First-principles data

We ran r2SCAN+rVV10 shifted to the HSE06 gap on MnPdO6 (space group P1, no. 1) and found that its refractive index at long wavelengths is 3.03, its electronic permittivity is 9.20, its refractive index at 589 nm is 4.07, its birefringence at long wavelengths is 0.609, its birefringence at 589 nm is 0.988 and its onset of direct absorption at 1 per μm is 1.98 eV.